DFT results

ordered Ga0.125Al0.875P (P3m1, no. 156), V_P[0] (site 2 of 8), 48 atoms per supercell by DFT (r2SCAN) → mean outward NN displacement Δr around the defect -0.164 Å, maximum host-atom displacement Δr_max 0.203 Å
ZnNiPtLa (R3m, no. 160) by r²SCAN+SOC → density of states within about 0.2 eV of the Fermi energy 0.502 states/eV per atom, mean carrier speed at the Fermi energy 4.155 10⁵ m/s
FeMn3O8 (R-3m, no. 166) by r²SCAN+U+rVV10 → energy above hull (E_hull) 147 meV per atom, D_calc 4.65 g/cc
Al4O3N2 (Cc, no. 9) by DFT (r2SCAN) → average volume per atom 11.4 Å^3/atom
LaRh2Sn2 (P4/nmm) by DFT (r2SCAN) → bulk resistivity times mean free path along the axis where the product is largest 39.9 ×10⁻¹⁶ Ω m²
MoEuH5 (P2_1/m, no. 11) by hybrid DFT (HSE06) → calculated minimum direct band gap 0.75 eV
AlZn2La3 (P4/mmm, no. 123) by DFT (r2SCAN) (remark: metallic, and in good metals electrons carry most of the heat) → K/G 1.88, longitudinal wave speed c_L 3.73 km s⁻¹, transverse acoustic velocity 2.08 km s⁻¹, average sound speed v_avg 2.32 km s⁻¹, Debye temp. 230 K, amorphous limit of the lattice thermal conductivity 0.49 W/m-K
AuNaSe (Cmcm, no. 63) by PET-MAD-S 1.6 (machine-learned potential) → formation energy from the elements -0.73 eV per atom
V2O3F3 (P1, no. 1) by r²SCAN+U → largest spin magnetic moment in an atom-centered sphere 0.77 μ_B
cubic gallium arsenide, Ta_Ga by r²SCAN with HSE06 band edges → trap level E_t − E_v (2+/+) 0.17 eV, trap depth E_c − E_t (2+/+) 1.18 eV, trap level E_t − E_v (+/0) 0.53 eV, trap depth E_c − E_t (+/0) 0.83 eV
V2MgAg2BaO8 (P-3, no. 147), H_i by r²SCAN with HSE06 band edges → E_ZPL (hole capture, initial charge 0) 2.95 eV, reorganisation energy λ for hole capture by a centre of charge 0 0.96 eV, ⟨ħω⟩ (h⁺ capture, initial q = 0) 68 meV, lower bound to the Huang-Rhys S factor for hole capture at a centre in charge state 0 14.0, classical hole capture barrier from the configuration coordinate diagram (initial charge 0) 1.04 eV, luminescence band maximum for radiative capture of a hole by the defect with charge 0 1.99 eV
Sc2Ba3O7 (I4/mmm, no. 139) by DFT (r2SCAN) → normalized volume derivative of the magnetic moment, (V/M)(dM/dV) 0.26, bulk modulus 106 GPa
Cu9O20P4H2 (P-1, no. 2) by r²SCAN+U → minimum H–O interatomic distance 0.99 Å, minimum P–O interatomic distance 1.53 Å, minimum Cu–O interatomic distance 1.91 Å
Zn2HgTe3 (P3m1, no. 156) by PET-OMAD-S (machine-learned potential) → average volume per atom 30.1 Å^3/atom
TiScGe (P-62m, no. 189) by DFT (r2SCAN) → magnetic moment 0.08 μB/atom
(NF4)(BF4) (tetrafluoroammonium tetrafluoroborate) (Pbcm, no. 57) by hybrid DFT (HSE06) → calculated band gap 7.08 eV
SnHgAg2S2TeSe (P1, no. 1) by hybrid DFT (HSE06) → m_h* (harmonic average over directions) 0.231 m0, mixing energy relative to Ag2HgSnS2Se2 and Ag2HgSnS2Te2 in the C2 structure 2.864 meV per atom
AgCuCa3 (P2_1/m, no. 11) by DFT (r2SCAN) → absorptive part of the interband relative permittivity at 0.5 eV 68, absorptive part of the interband relative permittivity at 0.75 eV 45, absorptive part of the interband relative permittivity at 1 eV 37, absorptive part of the interband relative permittivity at 1.25 eV 23, absorptive part of the interband relative permittivity at 1.5 eV 15, absorptive part of the interband relative permittivity at 2 eV 6.6
Mn3O4F2 (P-1, no. 2) by r²SCAN+U → normalized volume derivative of the magnetic moment, (V/M)(dM/dV) 0.34, bulk modulus 173 GPa
RuCsH2Cl8 (C2/m, no. 12) by r²SCAN+rVV10 → Ru quadrupolar coupling constant C_Q (absolute value) 15.3 MHz, highest NQR transition frequency for Ru 4.46 MHz, EFG V_zz (H) 1.98 ×10²¹ V/m², EFG asymmetry parameter η at the H site 0.01, H quadrupolar coupling constant C_Q (absolute value) 0.137 MHz, highest NQR transition frequency for H 0.103 MHz
Ba3Sr3Mo2N8 (P212121) by r²SCAN shifted to the HSE06 gap → real part of the refractive index for E ∥ a at 589 nm 2.43, refractive index at 589 nm for light polarized along b 2.48, refractive index at 589 nm for light polarized along c 2.47
BaAgSn (P63/mmc) by DFT (r2SCAN) → 5d-projected local density of states at the Fermi level per eV per barium atom 0.70, 4d-projected local density of states at the Fermi level per eV per silver atom 0.13, 5s-projected local density of states at the Fermi level per eV per tin atom 0.023, 5p-projected local density of states at the Fermi level per eV per tin atom 1.98
NiCr2PaO8 (I-4m2) by r²SCAN+U → m*_DOS (electrons) 4.0 m0, effective density of states for electrons at T = 300 K 2e+20 cm⁻³, E(next same-spin CB) − E(lowest CB) 0.63 eV, energy of the opposite-spin conduction band minimum above the CBM 0.96 eV, hole effective mass 1.7 m0, valence band DOS mass 2.3 m0
Fe2Am2O3Se2 (I4/mmm) by hybrid DFT (HSE06) → calculated minimum direct band gap 1.65 eV